Calculated properties

SevenNet-0 (machine-learned potential) gives cubic Co₃Fe (space group Pm-3m) a volume of the unit cell of 44.79 Å³ and a number of formula units Z of 1. DFT (r2SCAN) predicts that monoclinic Al₂BiGa₄ (space group C2/m) has a volume of the unit cell (14 atoms) of 277.6 Å³. r²SCAN+rVV10 predicts that orthorhombic Cu₇Ge (space group Immm) has a volume of the unit cell of 187.5 Å³ and a number of formula units Z of 2. DFT (r2SCAN) gives trigonal Fe₂RuTe₆ (space group P-31m) a volume of the unit cell of 197.6 Å³, a number of formula units Z of 1 and a volume per atom of 21.96 Å³. MACE-MPA-0 (machine-learned potential) gives monoclinic Co₂Rh₂Ru₃ (space group C2/m) a volume of the unit cell of 186.1 Å³ and a number of atoms in the cell of 14. DFT (r2SCAN) gives monoclinic Cu₂IrO₄ (space group P2/m) a volume of the unit cell of 760.2 Å³, a number of atoms in the cell of 70 and a volume per atom of 10.86 Å³. PET-OMAD-S (machine-learned potential) predicts that orthorhombic As₂Ga₂InN (space group Imm2) has a volume of the unit cell of 239.1 Å³ and a number of formula units Z of 2. SevenNet-l3i5+D3(BJ) (machine-learned potential) gives hexagonal B₂O₁₂Rb₃Ta₃ (space group P-62m) a volume of the unit cell (20 atoms) of 271.6 Å³. HSE03 predicts that BaPt2Au4 (space group I4/mmm) has a volume of the unit cell (14 atoms) of 278.6 Å³. DFT (r2SCAN) gives monoclinic Cu₂In₂MgS₅ (space group Cm) a volume of the unit cell of 430.5 Å³ and a number of formula units Z of 2. DFT (r2SCAN) predicts that rhombohedral CdO₃Sn (space group R32) has a volume of the unit cell (hexagonal axes) of 389.9 Å³ and a number of formula units Z of 6. DFT (PBEsol) predicts that rhombohedral Hg₂Te₅Zn₃ (space group R3m) has a volume of the unit cell (hexagonal axes) of 913.7 Å³, a number of formula units Z of 3 and a volume per atom of 30.46 Å³. DFT (LDA) gives InSb2 (space group P6/mmm) a volume of the unit cell of 79.91 Å³ and a number of atoms in the cell of 3. DFT (PBEsol) predicts that rhombohedral Cu₃Mg₂Zn (space group R-3m) has a volume of the unit cell (hexagonal axes, 18 atoms) of 256.9 Å³. TM predicts that B2 GaRh has a volume of the unit cell (2 atoms) of 27.10 Å³. DFT (PBEsol) predicts that tetragonal B₂Mn₅Si (space group I4/mcm) has a volume of the unit cell of 306.4 Å³, a number of atoms in the cell of 32 and a volume per atom of 9.576 Å³. hybrid DFT (HSE06) gives W2IrPtNi2 (space group P4mm) a volume of the unit cell (6 atoms) of 81.57 Å³ and a volume per atom of 13.59 Å³. DFT (LDA) predicts that γ′-AlNi₃ has a volume of the unit cell of 42.00 Å³ and a number of formula units Z of 1. PET-OMAD-S+D3(BJ) (machine-learned potential) gives Cd3ZnSe4 (space group P3m1) a volume of the unit cell of 206.6 Å³, a number of atoms in the cell of 8 and a volume per atom of 25.82 Å³. DFT (LDA) predicts that orthorhombic Lu₂SSe₂ (space group Immm) has a volume of the unit cell (Z = 2) of 240.9 Å³. DFT (PBEsol) predicts that orthorhombic AuNa₂Pb₂Pd (space group F222) has a volume of the unit cell (Z = 4) of 547.7 Å³ and a volume per atom of 22.82 Å³. hybrid DFT (HSE06) gives Ta5Cr (space group P4/mmm) a volume of the unit cell of 102.0 Å³ and a number of atoms in the cell of 6. DFT (LDA) gives CSi9 (space group I-4) a volume of the unit cell (20 atoms) of 342.7 Å³. PET-MAD-S 1.6 (machine-learned potential) predicts that α-Li₃N has a volume of the unit cell (Z = 1) of 43.58 Å³ and a volume per atom of 10.90 Å³. DFT (r2SCAN) predicts that Pd2PtS3 (space group P42/mmc) has a volume of the unit cell of 225.7 Å³, a number of formula units Z of 2 and a volume per atom of 18.81 Å³. DFT (r2SCAN) predicts that cubic GeZr (space group Fm-3m) has a volume of the unit cell of 163.7 Å³, a number of atoms in the cell of 8 and a volume per atom of 20.47 Å³. DFT (PBEsol) predicts that rhombohedral CsNa₂Sb (space group R3m) has a volume of the unit cell (hexagonal axes) of 499.5 Å³, a number of atoms in the cell of 12 and a volume per atom of 41.62 Å³. DFT (r2SCAN) predicts that cubic FeHfZn₂ (space group Fm-3m) has a volume of the unit cell of 242.9 Å³ and a number of atoms in the cell of 16. DFT (r2SCAN) gives orthorhombic Co₂Mn₂NiSb₂ (space group Pmn2₁) a volume of the unit cell of 208.0 Å³, a number of formula units Z of 2 and a volume per atom of 14.86 Å³. hybrid DFT (HSE06) predicts that tetragonal AgCu₃In₃ (space group I4mm) (remark: doubtful: it relaxed to a cell whose proportions differ from the given one's by over 8%) has a volume of the unit cell of 249.1 Å³, a number of formula units Z of 2 and a volume per atom of 17.79 Å³. DFT (PBEsol) gives Sc2In (space group P63/mmc) a volume of the unit cell (Z = 2) of 133.0 Å³ and a volume per atom of 22.17 Å³. MACE-MPA-0 (machine-learned potential) predicts that monoclinic GeO₈Si₃ (space group C2) has a volume of the unit cell of 376.9 Å³, a number of formula units Z of 2 and a volume per atom of 15.70 Å³.